r²SCAN+rVV10 run on tetragonal LuCuOSe (P4/nmm) finished: net moment = 0.00 μB/formula unit
r²SCAN+U run on cubic Mn2Ge3O8 (P4_332) finished: net moment = 0.00 μB/formula unit
DFT (r2SCAN) run on monoclinic AgZnF5 (P2_1/c) finished: net moment = 0.00 μB/formula unit
r²SCAN+rVV10 run on Mo2AlC MAX phase (P63/mmc) finished: net moment = 0.00 μB/formula unit
r²SCAN+U run on tetragonal WSiO4 (I4_1/a) finished: net moment = 0.00 μB/formula unit
r²SCAN+rVV10 run on La3Y2Sb3 (P63/mcm) finished: net moment = 0.00 μB/formula unit
PBEsol+D3(BJ) run on triclinic CuAs2O6 (P-1) (remark: another spin order may be lower) finished: net moment = 1.00 μB/formula unit
DFT (LDA) run on rhombohedral Na2CrSnI6 (R3) (remark: another spin order may be lower) finished: net moment = 4.0 μB/formula unit
DFT (r2SCAN) run on TaVMn (Imma) finished: net moment = 0.00 μB/formula unit
r²SCAN+U+rVV10 run on monoclinic Mn3TeO8 (C2/m) finished: net moment = 0.00 μB/formula unit
DFT (r2SCAN) run on orthorhombic WMn2B2 (Amm2) finished: net moment = 0.00 μB/formula unit
r²SCAN+U run on monoclinic Cs2SrFeI5F (Cm) finished: net moment = 0.00 μB/formula unit